Task: estimate the r2SCAN+U result for SrV7O12 (C2/m).
Answer: magnetization M 0.7 Bohr magnetons per atom

Q: What does r2SCAN+rVV10 give for LaY3Sc4O12 (Pm)?
A: The magnetization M is 0.0 Bohr magnetons per atom.

Q: What does r2SCANh give for ZnAl2GeN4 (I-42m)?
A: The magnetization M is 0.0 Bohr magnetons per atom.

Q: What does optB88-vdW give for MnS2 (P63mc)?
A: The magnetization M is 0.9 Bohr magnetons per atom.

Q: What does DFT-r2SCAN give for Ca3Cu2O4Cl2 (I4/mmm)?
A: The magnetization M is 0.0 Bohr magnetons per atom.

Task: estimate the DFT-r2SCAN result for RhNi4 (I4/mmm) (+2% biaxial strain in the (001) plane).
Answer: magnetization M 0.8 Bohr magnetons per atom

Task: estimate the DFT-r2SCAN result for V12Ge3P (Pmmm).
Answer: magnetization M 0.0 Bohr magnetons per atom

Task: estimate the HSE06+D3 result for defect chalcopyrite CdAl2Te4 (I-4).
Answer: magnetization M 0.0 Bohr magnetons per atom